crystal, symmetry, theory, result
Cs5AgCl4, I4/mmm, r2SCAN-L, theoretical Eg (direct) 1.623 eV
La3LuO4Bi4S8, I4mm, SevenNet-0+D3(BJ) (machine-learned potential), average volume per atom 22 Å3/atom